Calculated properties

lithium cobalt iron oxide Li3Co2Fe2O8 (C2/m, #12) by r²SCAN+U -> volume 8.6 Å³/atom